Compound	Functional	Remark	Result
Ga2AsP covered by a-Si0.7Hf0.3O2	r2SCAN with hybrid band edges	a learned potential made the glass; this method failed its lab check	conduction band offset (barrier for electrons) 2.829 eV; valence band offset (barrier for holes) 3.803 eV
Pd(100) on Cu2HgSiSe4(010)	r2SCAN+rVV10 with HSE06 band edges	this method failed a lab check: a barrier's change between two metals on one substrate	n-SBH 0.465 eV; p-SBH 0.575 eV
W(110)–ML PtS2 interface	r2SCAN+rVV10 with HSE06 band edges	the sheet didn't stay whole; this method failed a lab check: a barrier's change between two contacts, against spectra	n-SBH 1.34 eV; p-SBH 1.31 eV
Co(0001) coating on CdF2(111)	r2SCAN+rVV10 with HSE06 band edges	-	n-SBH 0.78 eV
Th(111) on Ba2TiO4(010)	r2SCAN+rVV10 with HSE06 band edges	this method failed a lab check: a barrier's change between two metals on one substrate	n-SBH 1.41 eV; p-SBH 4.35 eV
SrAg5(11-21) on Si2N2O(110)	r2SCAN+rVV10 with HSE06 band edges	this method failed a lab check: a barrier's change between two metals on one substrate	n-SBH 3.87 eV; p-SBH 2.78 eV
InGaAs2 covered by a-Mg0.9Ta0.1O0.7N0.3	r2SCAN with hybrid band edges	a learned potential made the glass; this method failed its lab check	conduction band offset (barrier for electrons) 1.885 eV; valence band offset (barrier for holes) 1.733 eV
ScAl3(110) on GaAs(110)	r2SCAN+rVV10 with HSE06 band edges	this method failed a lab check: a barrier's change between two metals on one substrate	n-SBH 0.95 eV; p-SBH 0.36 eV
Ag(111) coating on K-terminated KMgF3(001)	r2SCAN+rVV10 with HSE06 band edges	-	n-SBH 5.33 eV
NiSb2(110) on PbZrO3(100)	r2SCAN+rVV10 with HSE06 band edges	this method failed a lab check: a barrier's change between two metals on one substrate	n-SBH 2.10 eV; p-SBH 1.43 eV
YIr2/Si(111) interface	r2SCAN with HSE06 band edges	this method failed its lab check	n-SBH 0.56 eV; p-SBH 0.56 eV
Ta/GaN(0001) interface	r2SCAN with HSE06 band edges	this method failed its lab check	n-SBH -0.10 eV; p-SBH 3.26 eV